Computed values

crystal  space group  functional  result
MgSnSe2  R-3m  PET-OMAD-S (machine-learned potential)  unit cell volume (hexagonal axes) 282.0 Å³; number of formula units Z 3; volume per atom 23.50 Å³
C$_{18}$H$_{10}$S$_2$  P2$_1$/c  r2SCAN+rVV10  conventional cell volume 603.0 Å³; number of atoms in the cell 60